Simulation summary

AgAlTe2 (space group Cm) by PBEsol (remark: doubtful: it relaxed to a cell whose proportions differ from the given one's by over 8%) => unit cell volume 243.7 Å³, number of atoms in the cell 8
Ag₂HgO₂ (space group P4₁2₁2) by HSE06 => unit cell volume (Z = 4) 345.0 Å³
PdCu2Zn2 (space group R-3m) by GAM => unit cell volume (hexagonal axes) 211.1 Å³, number of atoms in the cell 15
V2AlC MAX phase (space group P63/mmc) by PBEsol => unit cell volume 93.44 Å³, number of formula units Z 2, volume per atom 11.68 Å³
Al₂In₃N₆Sc (space group Cm) by PET-OMAD-S (machine-learned potential) => unit cell volume 323.3 Å³, number of formula units Z 2, volume per atom 13.47 Å³
Al₂GaO₆Y (space group R3) by PBE => unit cell volume (hexagonal axes) 310.2 Å³, number of formula units Z 3
Cl₆K₃Mn (space group P2₁/c) by r2SCAN+U+rVV10 => unit cell volume 548.6 Å³, number of atoms in the cell 20, volume per atom 27.43 Å³
Na2CaGeO4 (space group I-4) by HSE06 => unit cell volume (16 atoms) 242.4 Å³
Sc2C3N6 (space group C2/m) by PET-MAD-S 1.6 (machine-learned potential) => unit cell volume 243.3 Å³, number of atoms in the cell 22
Ag₁₀O₁₃Si₄ (space group P1̄) by r2SCAN => unit cell volume (Z = 2) 734.9 Å³
MgN₂Ni₆Zn (space group Fm3̄m) by r2SCAN => unit cell volume 422.0 Å³, number of formula units Z 4
PSe (space group P3̄m1) by LDA => unit cell volume 227.7 Å³, number of atoms in the cell 12, volume per atom 18.98 Å³
MgPt (space group P2₁3) by r2SCAN => unit cell volume 128.2 Å³, number of atoms in the cell 8
beta-BiKS₂ by PET-OMAD-S (machine-learned potential) => unit cell volume (hexagonal axes, 12 atoms) 318.9 Å³
Cs₂Pd₃ (space group C2/m) by r2SCAN => unit cell volume 411.0 Å³, number of atoms in the cell 10, volume per atom 41.10 Å³
Au₂CsK (space group P4/mmm) by PET-OMat-S (machine-learned potential) => unit cell volume 146.4 Å³, number of formula units Z 1
F₆K₃V (space group C2/m) by r2SCAN+U => unit cell volume (Z = 2) 330.8 Å³
Ag₂PdSe₂ (space group Cmc2₁) by PBEsol => unit cell volume (Z = 4) 384.9 Å³
Cs₂F₆MnTl (space group Fm3̄m) by PBEsol => unit cell volume (40 atoms) 759.2 Å³, volume per atom 18.98 Å³
Nb₂O₅ (space group P2/m) by HSE06 => unit cell volume 339.4 Å³, number of formula units Z 4, volume per atom 12.12 Å³
ThNi2H2 (space group P6/mmm) by r2SCAN => unit cell volume 56.45 Å³, number of atoms in the cell 5, volume per atom 11.29 Å³
rocksalt NTi by vdW-DF3-opt2 => unit cell volume 75.28 Å³, number of atoms in the cell 8
cubic HfO₂ by PET-MAD-S 1.6 (machine-learned potential) => unit cell volume 129.1 Å³, number of formula units Z 4
BaBiO₆SrTa (space group Cm) by r2SCAN+rVV10 => unit cell volume (Z = 2) 302.6 Å³
Pt7InGe2 (space group I4/mmm) by r2SCAN => unit cell volume 327.8 Å³, number of formula units Z 2, volume per atom 16.39 Å³
Ta (space group Fm-3m) by PET-OMAD-S (machine-learned potential) => unit cell volume (4 atoms) 72.66 Å³
CeNiSnH (space group Pnma) by r2SCAN => unit cell volume 269.3 Å³, number of atoms in the cell 16, volume per atom 16.83 Å³
cubic perovskite BaNbO₃ by PBEsol => unit cell volume (Z = 1) 67.87 Å³
ferroelectric LiNbO₃ (space group R3c) by PBEsol => unit cell volume (hexagonal axes) 317.6 Å³, number of atoms in the cell 30
AuIn (space group Pnma) by r2SCAN => unit cell volume (Z = 4) 170.1 Å³
CdCs₂O₂ (space group Pbcn) by r2SCAN => unit cell volume 480.4 Å³, number of atoms in the cell 20
CdSe₂Te₄Zn₅ (space group P3m1) by PET-MAD-S 1.6 (machine-learned potential) => unit cell volume (12 atoms) 331.0 Å³